DFT results

Calculations on Nb4C3N (Pm-3m, #221) with r2SCAN yield a cell volume of 88.96 Å³ and a number of formula units Z of 1.

Calculations on Li15MnO7N (Pm, #6) with PBE0 yield a cell volume (24 atoms) of 195.8 Å³.

With PBEsol, we obtain for AuAsO2 (R-3m, #166) a cell volume (hexagonal axes, 12 atoms) of 170.7 Å³.

With r2SCAN+rVV10, we obtain for KSnBr3 (R3c, #161) a cell volume (hexagonal axes) of 1088 Å³, a number of formula units Z of 6 and a volume per atom of 36.27 Å³.

Calculations on Ti6N5 (C2/m, #12) with PBEsol yield a cell volume (22 atoms) of 222.6 Å³.

Calculations on TaAu5 (P4/mmm) with r2SCAN yield a cell volume (6 atoms) of 105.1 Å³.

Calculations on LaYAg2As4 (Cm, #8) with r2SCAN+rVV10 yield a cell volume (Z = 2) of 343.0 Å³.

Calculations on Sc4TeSe3 (Pm-3m, #221) with r2SCAN yield a cell volume of 174.7 Å³ and a number of formula units Z of 1.

Calculations on LiIBr2 (P6_3/mmc, #194) with BEEF-vdW yield a cell volume of 263.3 Å³, a number of formula units Z of 2 and a volume per atom of 32.91 Å³.

Calculations on Sr4O3 (R-3m) with r2SCAN yield a cell volume (hexagonal axes, 21 atoms) of 446.7 Å³ and a volume per atom of 21.27 Å³.

Calculations on GeMg2Se3 (P-3m1, #164) with PBEsol yield a cell volume of 129.3 Å³ and a number of formula units Z of 1.

With r2SCAN, we obtain for PbZrO3 (Pnma, #62) a cell volume of 282.6 Å³, a number of atoms in the cell of 20 and a volume per atom of 14.13 Å³.

With r2SCAN, we obtain for YPd4Sb2 (P42/mnm) a cell volume of 268.7 Å³, a number of formula units Z of 2 and a volume per atom of 19.19 Å³.

Calculations on TiS2 (P63/mmc) with PBE+D3(BJ) yield a cell volume of 109.9 Å³ and a number of atoms in the cell of 6.

Calculations on YCuZn (Cmcm, #63) with PET-OMAD-S (machine-learned potential) yield a cell volume of 214.9 Å³, a number of atoms in the cell of 12 and a volume per atom of 17.91 Å³.

With GFN1-xTB (tight binding), we obtain for ordered Hf0.25Ti0.75O2 (P2, #3) a cell volume (12 atoms) of 115.9 Å³.

Calculations on Fe2Pd3Au (Cmmm) with EAM (force field) yield a cell volume of 169.2 Å³, a number of formula units Z of 2 and a volume per atom of 14.10 Å³.

With r2SCAN+D3(BJ), we obtain for ZrTaSn2S8 (P2/m, #10) a cell volume (12 atoms) of 270.1 Å³.

Calculations on CrFeNi4S8 (F-43m, #216) with PBEsol yield a cell volume of 806.8 Å³ and a number of formula units Z of 4.

With r2SCAN, we obtain for Ca6MgNi2 (Immm, #71) a cell volume of 1072 Å³, a number of atoms in the cell of 36 and a volume per atom of 29.78 Å³.

With r2SCAN, we obtain for RuZn (Pm-3m, #221) a cell volume of 27.02 Å³ and a number of atoms in the cell of 2.

Calculations on La2PdRh (Pm) with MACE-MPA-0 (machine-learned potential) yield a cell volume of 99.71 Å³ and a number of formula units Z of 1.

With PET-MAD-S 1.6 (machine-learned potential), we obtain for Y2GeS (I-42d) a cell volume (Z = 4) of 509.2 Å³.

Calculations on CdZn2S3 (R3, #146) with PET-MAD-S 1.6 (machine-learned potential) yield a cell volume (hexagonal axes) of 770.7 Å³, a number of atoms in the cell of 36 and a volume per atom of 21.41 Å³.